Calculated properties

sulvanite-type copper vanadium telluride by r2SCAN+rVV10 => magnetic moment 0.00 μB/formula unit
CsCd2 [#63] by DFT (r2SCAN) => magnetic moment 0.00 μB/formula unit
Cr4Co4Ga7 [#139] by DFT (PBE) (remark: another spin order may be lower) => magnetic moment 1.23 μB/formula unit
CrPtGa [Cm] by DFT (r2SCAN) => magnetic moment 0.17 μB/formula unit
RhCoAl2 [#12] by PW91 (remark: not the ground state) => magnetic moment 1.00 μB/formula unit
Sc2TiN2 [P21/m] by DFT (r2SCAN) => magnetic moment 0.00 μB/formula unit
MgFeGe [#129] by DFT (r2SCAN) => magnetic moment 2.51 μB/formula unit
BeGa2Se4 [I-4] by r2SCAN+rVV10 => magnetic moment 0.00 μB/formula unit